| Crystal | Symmetry | Case | Theory | Result |
|---|---|---|---|---|
| Hf2AgCu | #99 | (110) face, 11.7 Å film | HSE06 | calculated band gap 0.00 eV |
| Sc3GeTe2 | #15 | - | r2SCAN | reflectance at a wavelength of 450 nm 38 %; reflectance at a wavelength of 550 nm 39 %; reflectance at a wavelength of 633 nm 38 %; reflectance at a wavelength of 650 nm 39 % |
| IrTe6Br3 | #167 | - | r²SCAN+rVV10 | incompressibility 24 GPa |
| RuRh2Pt | #123 | - | r2SCAN | principal EFG component V_zz at the Ru site -1.74 ×10²¹ V/m²; quadrupole asymmetry parameter for ruthenium 0.00; modulus of the ruthenium nuclear quadrupole coupling e²Qq/h 19.4 MHz; highest nuclear quadrupole resonance frequency of ruthenium 5.82 MHz; principal EFG component V_zz at the Rh site 0.27 ×10²¹ V/m²; quadrupole asymmetry parameter for rhodium 0.00 |
| Pt2Zn2Sn | P-3m1 | - | r2SCAN | volumetric mass density 12.00 g/cm3; average nearest-neighbor distance 2.537 Å; a 4.393 Å; lattice parameter c 5.295 Å; average nearest-neighbor distance at the 6-coordinate Sn site 2.680 Å |
| K3PO4·7H2O | #4 | - | r2SCAN | conduction-band effective mass 0.53 m₀ |
| AgCuZnSiTe4 | #82 | - | HSE06+SOC | Seebeck coefficient S of the undoped material at 600 K -284 uV/K; Seebeck coefficient S of the undoped material at 900 K -185 uV/K |
| ScGaMoO6 | #102 | - | r2SCAN | hole effective mass in the ab plane 1.9 m₀; c-axis hole effective mass 2.5 m₀ |